ZnCdC2O6 (space group R-3) was studied in LDA, where its cell volume V (hexagonal axes, 30 atoms) equals 301.1 Å³ and its volume per atom equals 10.04 Å³.
Within r²SCAN, monoclinic BaAs₂Sb (space group C2/m) is found to have a conventional cell volume of 496.9 Å³, a number of atoms in the cell of 16 and a volume per atom of 31.06 Å³.
Within HSEsol, triclinic Sn₈In₃₂CdS₃₁ (space group P1) is found to have a cell volume V (Z = 1) of 1890 Å³.
CaPdIn4 (space group Cmcm) was studied in r²SCAN, where its unit-cell volume equals 566.2 Å³ and its number of atoms in the cell equals 24.
Within vdW-DF-cx, rhombohedral Cd₃O₅H₄ (space group R-3m) is found to have a unit cell volume (hexagonal axes, Z = 3) of 369.7 Å³ and a volume per atom of 10.27 Å³.
Pb4ZnS2Te3 (space group R3m) was studied in PBE0, where its volume of the conventional unit cell (hexagonal axes) equals 1138 Å³, its number of formula units Z equals 3 and its volume per atom equals 37.93 Å³.
Within r²SCAN, Mg6SnO8 (space group Fm-3m) is found to have a volume of the unit cell of 619.1 Å³, a number of formula units Z of 4 and a volume per atom of 10.32 Å³.
Within r²SCAN, In2HfGeTe6 (space group P3) is found to have a unit cell volume (Z = 6) of 2044 Å³.
hexagonal NbNaS₂ (space group P6₃/mmc) was studied in MACE-MPA-0 (machine-learned potential), where its unit-cell volume equals 146.7 Å³ and its number of atoms in the cell equals 8.
orthorhombic Mo₃Ta₅ (space group Cmmm) was studied in PBEsol, where its unit cell volume equals 266.6 Å³, its number of formula units Z equals 2 and its volume per atom equals 16.66 Å³.
trigonal AgLi₂Pt₉ (space group P-3m1) was studied in vdW-DF3-opt1, where its cell volume equals 176.2 Å³ and its number of formula units Z equals 1.
hcp nickel (space group P6₃/mmc) was studied in PBE, where its volume of the conventional unit cell (2 atoms) equals 21.84 Å³.
Within SevenNet-0 (machine-learned potential), CoRhAl (space group P3m1) is found to have a unit cell volume (Z = 1) of 40.51 Å³.
hexagonal Sc₇P₃ (space group P6₃mc) was studied in r²SCAN, where its cell volume (20 atoms) equals 395.6 Å³.
cubic Ni₂LiSi (space group Fm-3m) was studied in r²SCAN, where its unit cell volume (Z = 4) equals 165.2 Å³.
Within r²SCAN, tetragonal Ba₄SbP (space group P4/mmm) is found to have a volume of the conventional unit cell of 251.7 Å³ and a number of formula units Z of 1.
Within r2SCAN+rVV10, orthorhombic CdK₂Te₂ (space group Immm) is found to have a unit cell volume (10 atoms) of 357.1 Å³.
cubic IrMn₃Si (space group P2₁3) was studied in PET-OMat-S (machine-learned potential), where its cell volume equals 265.8 Å³, its number of atoms in the cell equals 20 and its volume per atom equals 13.29 Å³.
Within vdW-DF-cx, tetragonal CuSnO₂ (space group P4mm) is found to have a unit cell volume of 57.24 Å³, a number of atoms in the cell of 4 and a volume per atom of 14.31 Å³.
Within LDA, C15 ZrMo2 (space group Fd-3m) is found to have a volume of the conventional unit cell of 419.3 Å³ and a number of atoms in the cell of 24.
Within r²SCAN, orthorhombic OsRePrB₂ (space group Fdd2) is found to have a unit-cell volume (Z = 8) of 616.0 Å³.
Within r²SCAN, hexagonal AuAgCa₂As₂ (space group P-6m2) is found to have a volume of the unit cell of 134.5 Å³, a number of atoms in the cell of 6 and a volume per atom of 22.41 Å³.
Within rev-vdW-DF2, tetragonal ZrSc₄ (space group I4/m) is found to have a conventional cell volume of 233.3 Å³ and a number of atoms in the cell of 10.
Within HSE06, Gd2Lu2ScH5O5 (space group I-4m2) is found to have a unit cell volume (Z = 2) of 349.8 Å³.
orthorhombic UCs₂F₆ (space group Immm) was studied in r2SCAN+U, where its unit-cell volume (18 atoms) equals 382.0 Å³.
Within OFR2, AuZn2Ge (space group P63/mmc) is found to have a cell volume V (8 atoms) of 137.3 Å³.
BeZn4Se4Te (space group Imm2) was studied in r²SCAN, where its unit-cell volume equals 453.4 Å³ and its number of formula units Z equals 2.
orthorhombic rubidium tantalate (RbTaO₃) (space group Amm2) was studied in r2SCAN+D3(BJ)-ATM, where its unit-cell volume (Z = 2) equals 131.7 Å³.
Rh2O3(II)-type aluminum(III) oxide was studied in rigid-ion Morse (force field), where its volume of the conventional unit cell equals 163.7 Å³ and its number of formula units Z equals 4.
Within PBEsol, rhombohedral zinc monoxide (ZnO) (space group R3m) is found to have a volume of the conventional unit cell (hexagonal axes, Z = 15) of 353.2 Å³.
Within r²SCAN, tetragonal SnAu₂Y₂ (space group P4₂/mnm) is found to have a unit cell volume (Z = 4) of 466.9 Å³ and a volume per atom of 23.35 Å³.
Within PBE, Sr2ZrSnO6 (space group I4/m) is found to have a unit cell volume (20 atoms) of 279.6 Å³ and a volume per atom of 13.98 Å³.